Simulation summary

Crystal & Space group & Theory & Shear modulus (Hill average) [GPa] & Young's modulus (Hill average) [GPa] & Elastic constant C11 [GPa] & Elastic constant C12 [GPa] & Elastic constant C13 [GPa] & Elastic constant C33 [GPa] \\
\hline
tetragonal In$_6$NbTiSc$_4$ & I4/mmm, tetragonal & PET-OMat-S (machine-learned potential) & 46.00 & 115.9 & 122.2 & 63.19 & 52.98 & 141.8 \\